DFT results

tetragonal Hf4 Ni1 Pt1 (space group I422) / r2SCAN meta-GGA / d_NN(Ni–Pt): 2.64 Å / d_NN(Hf–Ni): 2.78 Å
hexagonal Ga1 N2 S1 Ti4 (space group P6̄m2) / r2SCAN meta-GGA / d_NN(Ti–N): 2.08 Å / d_NN(Ti–S): 2.46 Å / d_NN(Ga–Ti): 2.79 Å
rhombohedral Cr₂O₃ (chromium(III) oxide) (space group R3̄) / r2SCAN+U / d_NN(Cr–O): 1.98 Å
orthorhombic Cr5 Fe1 Ta6 (space group Immm) / r2SCAN meta-GGA / d_NN(Ta–Cr): 2.66 Å / d_NN(Ta–Fe): 2.66 Å
tetragonal Mg3 N4 Sn1 Sr1 (space group I4₁/a) / r2SCAN meta-GGA / d_NN(Mg–N): 2.04 Å / d_NN(Sn–N): 2.05 Å / d_NN(Sr–N): 2.85 Å
orthorhombic Ga1 Rb3 Sb2 (space group Ibam) / r2SCAN+rVV10 / d_NN(Ga–Sb): 2.76 Å / d_NN(Rb–Sb): 3.53 Å
triclinic C₁₂H₁₃NO₃RuSi (space group P1̄) / r2SCAN+rVV10 / d_NN(H–C): 1.08 Å / d_NN(C–O): 1.15 Å / d_NN(N–C): 1.34 Å / d_NN(Si–C): 1.84 Å / d_NN(Ru–C): 1.86 Å
ZrMnPd6 (space group P4/mmm) / r2SCAN meta-GGA / d_NN(Mn–Pd): 2.78 Å / d_NN(Pd–Pd): 2.78 Å / d_NN(Zr–Pd): 2.80 Å